Calculated properties

CaMgCu₂Al₂ (Cmmm) by GGA-PBEsol -> unit cell volume 214.6 Å³, number of atoms in the cell 12
Y2ScRu9 (R-3m) by SevenNet-0 (machine-learned potential) -> volume of the conventional unit cell (hexagonal axes) 613.3 Å³, number of atoms in the cell 36, volume per atom 17.04 Å³